Calculated properties

When YMg3Ag in P2_1/m, #11 is calculated with r²SCAN, the average volume of yttrium atoms by Bader partitioning is 20.0 Å³, the average volume of magnesium atoms by Bader partitioning is 17.3 Å³ and the average volume of silver atoms by Bader partitioning is 45.0 Å³.
When a tellurium vacancy in Bi6SiTe10 in R-3m, #166 (Wyckoff position 6c at (0, 0, 0.18), growth conditions giving the defect its lowest formation energy) is calculated with r²SCAN+rVV10 with HSE06 band edges (remark: further charges may be stable; By its imaginary polar vibration the perfect crystal would distort at 0 K, and these numbers are for the undistorted form), the defect formation enthalpy with the Fermi energy at midgap is 1.33 eV.